Within r2SCAN, AlLa₂BaO₄N (space group #140) is found to have a magnetic moment of 0.00 μB/formula unit.